PBE+U predicts that Mn2NiNb2O8 (C2/c) has a unit cell volume of 619.3 Å³ and a number of atoms in the cell of 52. DFT-r2SCAN predicts that monoclinic Na2MnSO4F2 (C2/m, monoclinic) has a unit-cell volume of 498.4 Å³, a number of formula units Z of 4 and a volume per atom of 12.46 Å³. DFT-r2SCAN predicts that Ca3SiO (Imma) has a volume of the unit cell (Z = 4) of 417.7 Å³. DFT (LDA) predicts that MgZnO2 (P3m1) has a unit cell volume of 46.00 Å³, a number of formula units Z of 1 and a volume per atom of 11.50 Å³. DFT-PBEsol gives orthorhombic Co4Nb3Ge4 (Immm, orthorhombic) a unit cell volume of 298.7 Å³ and a number of formula units Z of 2. DFT-r2SCAN predicts that orthorhombic NpNiNaS3 (Cmcm, orthorhombic) has a conventional cell volume (24 atoms) of 511.7 Å³ and a volume per atom of 21.32 Å³. r2SCAN+U predicts that Na4Cu2TiSnO8 (P-1) has a cell volume V of 176.0 Å³ and a number of formula units Z of 1. DFT-r2SCAN predicts that orthorhombic FeNa2ON (I212121, orthorhombic) has a conventional cell volume of 252.8 Å³, a number of formula units Z of 4 and a volume per atom of 12.64 Å³. DFT-r2SCAN gives Sr2ZrBiO6 (P21/c) a unit cell volume of 295.2 Å³ and a number of formula units Z of 2. rVV10 gives triclinic PtPdTe2O6 (P-1, triclinic) a cell volume (10 atoms) of 159.0 Å³. DFT-r2SCAN gives cubic Hg2Mg2SF6 (Fd-3m, cubic) a volume of the unit cell (88 atoms) of 1228 Å³. DFT-r2SCAN gives In2BP3 (I-4m2) a unit cell volume of 244.8 Å³ and a number of formula units Z of 2.